Computed values

AlPd3 (I4/mcm, no. 140)
functional: r2SCAN
principal EFG component V_zz at the Al site: -1.44 ×10²¹ V/m²
asymmetry parameter of the electric field gradient at Al: 0.00
unsigned quadrupole coupling constant (QCC) of Al: 5.11 MHz
highest nuclear quadrupole resonance frequency of aluminum: 1.53 MHz

RbNaB2F8 (R-3m, no. 166)
functional: r2SCAN
principal EFG component V_zz at the Rb site: -1.63 ×10²¹ V/m²
asymmetry parameter of the electric field gradient at Rb: 0.00
unsigned quadrupole coupling constant (QCC) of Rb: 5.27 MHz
highest nuclear quadrupole resonance frequency of rubidium: 2.63 MHz
principal EFG component V_zz at the Na site: -0.70 ×10²¹ V/m²
asymmetry parameter of the electric field gradient at Na: 0.00